DFT results

CoIrTe4 [P2/m] | r2SCAN+rVV10 | interlayer spacing in the crystal 5.49 Å | minimum interlayer atom–atom distance 3.55 Å
Sr$_{4}$Rh [#64] | r2SCAN+rVV10 | interlayer spacing in the crystal 7.38 Å | minimum interlayer atom–atom distance 4.35 Å